Calculated properties

| formula | space group | method | result |
|---|---|---|---|
| cubic CdCaLi2 | Fm-3m, no. 225 | DFT-r2SCAN | unit cell volume 364.8 Å³; number of atoms in the cell 16 |
| trigonal Sn2BO3Br | P321, no. 150 | DFT-PBEsol | unit-cell volume (7 atoms) 132.3 Å³ |
| InGe2 | P-3 | DFT-r2SCAN | unit-cell volume 1769 Å³; number of formula units Z 24 |
| ScTaO4 | Cmc21 | MACE-MPA-0 (machine-learned potential) | cell volume V 312.8 Å³; number of atoms in the cell 24 |
| tetragonal ScGe2NbO8 | I-4, no. 82 | DFT-PBEsol | volume of the conventional unit cell 239.1 Å³; number of atoms in the cell 24; volume per atom 9.963 Å³ |
| zincblende ZnSe | - | DFT-PBEsol | unit cell volume (8 atoms) 179.5 Å³; volume per atom 22.44 Å³ |
| rhombohedral NiFe | R-3m, no. 166 | DFT-PBE | unit cell volume (hexagonal axes) 68.41 Å³; number of formula units Z 3; volume per atom 11.40 Å³ |
| orthorhombic BiAgSBr2 | Cmcm, no. 63 | r2SCAN+D4 | cell volume V 520.8 Å³; number of atoms in the cell 20 |